[HSE06] Al8AuGa4La2Pt (space group I4/mmm) (remark: doubtful): elastic stiffness c12 = 62.22 GPa
[PBEsol] CrGaNi2 (space group P4/mmm): elastic stiffness c12 = 134.9 GPa, elastic stiffness c13 = 157.7 GPa, elastic stiffness c33 = 219.0 GPa, elastic stiffness c44 = 113.8 GPa, maximum atom-resolved spin moment = 2.627 μ_B, magnetocrystalline anisotropy per atom (positive favours an easy axis over an easy plane) = -0.041 meV atom⁻¹
[PBEsol] CdMn2Y (space group R3m) (remark: doubtful): elastic stiffness c12 = 15.30 GPa, elastic stiffness c13 = 58.04 GPa, elastic stiffness c33 = 76.49 GPa, elastic stiffness c44 = 53.59 GPa, maximum atom-resolved spin moment = 1.814 μ_B, ν (Hill average) = 0.298
[PBEsol] Fe2Ga (space group P-3m1): elastic stiffness c12 = 129.4 GPa, elastic stiffness c13 = 90.57 GPa, elastic stiffness c33 = 341.9 GPa, elastic stiffness c44 = 63.60 GPa, maximum atom-resolved spin moment = 2.252 μ_B, ν (Hill average) = 0.344